{"formula": "trigonal MgLaAlPb2", "sg": "P3m1", "xc": "WC", "conventional cell volume (5 atoms) [Å³]": 143.2}
{"formula": "rhombohedral Mg2ZrGeO6", "sg": "R3", "xc": "DFT (LDA)", "volume of the unit cell (hexagonal axes, Z = 3) [Å³]": 307.6}
{"formula": "tetragonal K2MnI5Br", "sg": "I4mm", "xc": "DFT (LDA)", "volume of the unit cell [Å³]": 608.5, "number of formula units Z": 2}
{"formula": "tetragonal Ba2TlSbO6", "sg": "I4/m", "xc": "DFT-r2SCAN", "volume of the conventional unit cell (20 atoms) [Å³]": 298.7}
{"formula": "monoclinic PdPt2TeS5", "sg": "Cm", "xc": "vdW-DF-cx", "cell volume (Z = 2) [Å³]": 346.9, "volume per atom [Å³]": 19.27}
{"formula": "orthorhombic Hg3Zn2Al", "sg": "Cmmm", "xc": "SOGGA", "remark": "doubtful: it relaxed to a cell whose proportions differ from the given one's by over 8%", "volume of the conventional unit cell [Å³]": 224.4, "number of atoms in the cell": 12}
{"formula": "AgTeO3", "sg": "R3", "xc": "r2SCANh", "volume of the unit cell (hexagonal axes, Z = 6) [Å³]": 432.6, "volume per atom [Å³]": 14.42}
{"formula": "orthorhombic Ga4PAs2Sb", "sg": "Amm2", "xc": "GFN1-xTB (tight binding)", "unit cell volume [Å³]": 397.0, "number of atoms in the cell": 16}
{"formula": "orthorhombic Sc4AlAs3Se3", "sg": "Pmm2", "xc": "PET-OMat-S (machine-learned potential)", "unit cell volume [Å³]": 320.0, "number of formula units Z": 1}
{"formula": "trigonal InGa2N2As", "sg": "P3m1", "xc": "PET-OMat-S (machine-learned potential)", "volume of the unit cell (Z = 1) [Å³]": 101.0}
{"formula": "high-temperature cubic BaSO4", "xc": "DFT-HSE06", "cell volume [Å³]": 393.4, "number of atoms in the cell": 24}
{"formula": "W2MnB2", "sg": "Pbam", "xc": "DFT-PBE", "unit cell volume (10 atoms) [Å³]": 106.9, "volume per atom [Å³]": 10.69}
{"formula": "W4AlSe8", "sg": "F-43m", "xc": "DFT-r2SCAN", "cell volume (Z = 4) [Å³]": 1069, "volume per atom [Å³]": 20.56}
{"formula": "orthorhombic TaNbNi2", "sg": "Imma", "xc": "DFT-HSE06", "cell volume V [Å³]": 228.1, "number of formula units Z": 4}
{"formula": "monoclinic GaY3N4", "sg": "C2/m", "xc": "SevenNet-l3i5 (machine-learned potential)", "conventional cell volume [Å³]": 219.3, "number of formula units Z": 2}
{"formula": "xenotime YPO4", "sg": "I41/amd", "xc": "BEEF-vdW", "cell volume V [Å³]": 296.2, "number of atoms in the cell": 24}
{"formula": "hexagonal CuCNO", "sg": "P63mc", "xc": "DFT-r2SCAN", "cell volume V [Å³]": 97.25, "number of atoms in the cell": 8}
{"formula": "Si3Ge5", "sg": "P-43m", "xc": "PET-OMat-S (machine-learned potential)", "unit cell volume [Å³]": 179.1, "number of formula units Z": 1}
{"formula": "tetragonal InAlSb2", "sg": "P-4m2", "xc": "PET-OMat-S (machine-learned potential)", "cell volume [Å³]": 132.8, "number of formula units Z": 1}
{"formula": "orthorhombic Th2Au3Ga", "sg": "Pmm2", "xc": "DFT-r2SCAN", "cell volume V [Å³]": 136.0, "number of atoms in the cell": 6, "volume per atom [Å³]": 22.66}
{"formula": "orthorhombic Sc3SiB6", "sg": "Pmma", "xc": "DFT-PBEsol", "unit-cell volume (Z = 4) [Å³]": 426.4}
{"formula": "beta-MgCl2", "xc": "r2SCAN+D3(BJ)", "unit cell volume (3 atoms) [Å³]": 65.31}
{"formula": "orthorhombic Ba2SrMgIn2", "sg": "Pmc21", "xc": "DFT-r2SCAN", "cell volume (Z = 2) [Å³]": 451.9}
{"formula": "orthorhombic GaB2N2P", "sg": "Amm2", "xc": "rVV10", "conventional cell volume (24 atoms) [Å³]": 324.9}
{"formula": "RhPtCu4", "sg": "P4/mmm", "xc": "optB86b-vdW", "volume of the unit cell (6 atoms) [Å³]": 76.30}
{"formula": "tetragonal TiRhPdZn", "sg": "I-4m2", "xc": "DFT-r2SCAN", "cell volume (Z = 2) [Å³]": 113.6, "volume per atom [Å³]": 14.20}
{"formula": "trigonal Hg2MnTe3", "sg": "P3m1", "xc": "r2SCAN+rVV10", "unit-cell volume (6 atoms) [Å³]": 200.3}
{"formula": "rhombohedral Co3PdSi4", "sg": "R3", "xc": "PET-OMat-S (machine-learned potential)", "unit-cell volume (hexagonal axes) [Å³]": 280.5, "number of atoms in the cell": 24}
{"formula": "monoclinic InCuHfS3", "sg": "P21/m", "xc": "DFT-PBEsol", "unit-cell volume (Z = 2) [Å³]": 249.7}
{"formula": "Ge5Si10C", "sg": "P3m1", "xc": "GFN1-xTB (tight binding)", "cell volume V [Å³]": 343.0, "number of formula units Z": 1}
{"formula": "hexagonal ZrN", "sg": "P63/mmc", "xc": "SevenNet-l3i5 (machine-learned potential)", "unit cell volume (Z = 2) [Å³]": 51.16, "volume per atom [Å³]": 12.79}
{"formula": "beta-Ga2Se3", "sg": "Cc", "xc": "DFT-r2SCAN", "unit cell volume [Å³]": 506.5, "number of formula units Z": 4}